Computed values

Within r²SCAN+rVV10, Na2SeI6 in Fddd is found to have a density of 4.35 g/cm³, an energy above competing phases of 59 meV/atom and a cohesive energy of 2.12 eV/atom.
Within DFT-HSE06, platinum(II) sulfide(1 0 0) in #131 (top layer a half layer of PtS2, then Pt, from the bulk band edges) is found to have a surface electron affinity of 4.9 eV.